Crystal & Symmetry & Functional & Remark & Net moment [μB/formula unit] \\
\hline
intermetallic Ti$_{2}$Ag$_{3}$ & I4/mmm & DFT (PBEsol) & another spin order may be lower & 1.31 \\
Ni2Cu5Be & P4/mmm & DFT (r2SCAN) & - & 0.00 \\
Ge1 Hf2 Te2 & R$\bar{3}$m & DFT (r2SCAN) & - & 0.00 \\
S5 Se1 Zr3 & Pmn2$_{1}$ & r2SCAN+rVV10 & - & 0.00 \\
ZnV2O6 & Pbcn & r2SCAN+U & - & 0.00 \\
GaVO$_{4}$ (gallium vanadium oxide) & Cmcm & r2SCAN+U & - & 0.00 \\
La$_{6}$MoO$_{12}$ (lanthanum molybdenum oxide) & R$\bar{3}$ & DFT (r2SCAN) & - & 0.00 \\
O7 Ru1 Te1 Ti1 & P2$_{1}$2$_{1}$2$_{1}$ & r2SCAN+rVV10 & - & 0.00 \\
intermetallic CoRu & R$\bar{3}$m & DFT (PBE) & not the ground state & 0.94 \\
Sr$_{2}$CoPtO$_{6}$ (strontium cobalt platinum oxide) & I4/m & DFT-LDA & another spin order may be lower & 2.78 \\
InSnCrF$_{6}$ (indium tin chromium fluoride) & P3 & r2SCAN+rVV10 & doubtful; another spin order may be lower & 3.00 \\
TiTaO4 & Cmmm & optB88-vdW & - & 0.63 \\
Cu$_{5}$ScSe$_{4}$ (copper scandium selenide) & I$\bar{4}$ & r2SCAN+rVV10 & - & 0.00 \\
A15 V3Ga & Pm-3n & BLYP & doubtful & 0.29 \\
InWO$_{3}$ (indium tungsten oxide) & P$\bar{1}$ & r2SCAN+rVV10 & - & 0.00 \\
RbCr3O8 & C2/m & DFT (r2SCAN) & - & 0.00 \\
C1 Pt3 Te1 & P$\bar{1}$ & r2SCAN+rVV10 & - & 0.00 \\
L12-ordered CoPd$_{3}$ & - & v2-sregTM & - & 3.21 \\
PuCl$_{4}$ (plutonium chloride) & I4$_{1}$/amd & r2SCAN+rVV10 & - & 4.0 \\
intermetallic LiNb$_{8}$Rh$_{23}$ & P4/mmm & DFT (r2SCAN) & - & 0.00 \\
Cs$_{3}$Mo$_{2}$Cl$_{9}$ (cesium molybdenum chloride) & R3m & r2SCAN+U & - & 6.00 \\
Hg2 Mn3 Se4 Te1 & Imm2 & hybrid DFT (HSE06) & another spin order may be lower & 15.00 \\
W$_{2}$C (tungsten carbide) & P4/nmm & revTPSS & - & 0.00 \\
PtNiF$_{2}$ (platinum nickel fluoride) & R$\bar{3}$m & hybrid DFT (HSE06) & - & 2.31 \\